Simulation summary

TiNbB4 (P6/mmm) by linear response in r2SCAN -> total EPC strength 0.31
ScZr2Nb5Cu4 (P4/mmm), spin-orbit: if heavy by linear response in r2SCAN -> total EPC strength 0.97
Y4P2Cl3 (P-3m1) by linear response in PBEsol -> total EPC strength 0.46
LiBeSc2Ti4N7 (R3m) by linear response in r2SCAN -> total EPC strength 0.72
Ho2Pt (Pnma) by linear response in r2SCAN -> total EPC strength 0.49
Sr2Pd4P3 (I-4m2) by linear response in r2SCAN -> total EPC strength 0.38